Ti5WAl2 in I4/mmm
functional: r2SCAN
V_zz(W): 15.1 ×10²¹ V/m²
electric field gradient asymmetry η at the tungsten nucleus: 0.01
V_zz(Al): -1.54 ×10²¹ V/m²
electric field gradient asymmetry η at the aluminum nucleus: 0.04
magnitude of the Al quadrupole coupling constant: 5.46 MHz
maximum aluminum nuclear quadrupole resonance (NQR) frequency: 1.64 MHz

Am2TiO4 in I4/mmm
functional: r2SCAN+U
V_zz(Ti): 1.66 ×10²¹ V/m²
electric field gradient asymmetry η at the titanium nucleus: 0.00
magnitude of the Ti quadrupole coupling constant: 9.93 MHz
maximum titanium nuclear quadrupole resonance (NQR) frequency: 2.13 MHz

Bi2Pd5Se2 in C2/m
functional: r2SCAN
V_zz(Bi): 17.8 ×10²¹ V/m²
electric field gradient asymmetry η at the bismuth nucleus: 0.00
magnitude of the Bi quadrupole coupling constant: 182 MHz
maximum bismuth nuclear quadrupole resonance (NQR) frequency: 30.3 MHz
V_zz(Se): 11.0 ×10²¹ V/m²
electric field gradient asymmetry η at the selenium nucleus: 0.08

PbBaNa2Br6 in R3
functional: r2SCAN+rVV10
V_zz(Ba): 4.55 ×10²¹ V/m²
electric field gradient asymmetry η at the barium nucleus: 0.00
magnitude of the Ba quadrupole coupling constant: 25.9 MHz
maximum barium nuclear quadrupole resonance (NQR) frequency: 13.0 MHz
V_zz(Pb): 1.74 ×10²¹ V/m²
electric field gradient asymmetry η at the lead nucleus: 0.00